Computed values

(001)-oriented La₃Ni₂B₂N₃ surface [I4/mmm, no. 139], LaN termination above B
functional: DFT-r2SCAN
work function φ: 2.04 eV

Sc₄MgRu₃ [P4/mmm, no. 123]
functional: DFT-r2SCAN
L* (CIELAB colour): 74
CIE 1976 a* coordinate: 2
color parameter b*: 3
CIELAB chroma C*: 4

Cu₂Au₃Al₂ [C2/m, no. 12]
functional: DFT-r2SCAN
⟨V_Bader⟩(Cu): 14.4 Å^3
⟨V_Bader⟩(Au): 21.1 Å^3
⟨V_Bader⟩(Al): 7.2 Å^3

TiNb₃Te₂Se₄ [C222₁, no. 20], double counting: fixed, kelvin: 600
functional: PBEsol+DMFT at 600 K with a fixed double counting
relative DMFT spectral weight of the magnetic ions at the poorer gap edge (taken as 0 for no gap or a gap set by a wide band): 0.00 %

ordered TiGa₀.₂Al₀.₈ [P4/mmm, no. 123]
functional: DFT-r2SCAN
Fermi-level DOS projected onto Ti 3d orbitals (per eV per Ti atom): 1.22
Fermi-level DOS projected onto Ga 4s orbitals (per eV per Ga atom): 0.009
Fermi-level DOS projected onto Ga 4p orbitals (per eV per Ga atom): 0.16
Fermi-level DOS projected onto Al 3p orbitals (per eV per Al atom): 0.18

La₂YIn₃Te₆ [C2/m, no. 12], point defect Teᵢ×, 36-atom cell, chemical potentials of the pure elements
functional: r²SCAN+SOC
remark: doubtful: it includes the strain energy of another functional's geometry
defect formation enthalpy ΔH_f: 1.14 eV

HfS₂ [R3̄m, no. 166], point defect N_S, growth environment most conducive to this defect, lattice site 6c (0, 0, 0.21)
functional: r²SCAN+rVV10 with HSE06 band edges
remark: further charges may be stable
formation energy E_f of the defect with charge +1 for a Fermi level at the top of the valence band: 2.37 eV
formation energy E_f of the defect with charge 0 for a Fermi level at the top of the valence band: 1.98 eV
formation energy E_f of the defect with charge -1 for a Fermi level at the top of the valence band: 2.07 eV

Sr₃Pd₄Bi₂Sb₂ [P3̄m1, no. 164], point defect Sn_Sb, 25% Sn substitution
functional: optB88-vdW
mean density of states in a window of roughly ±0.4 eV centred on E_F: 0.448 states/eV per atom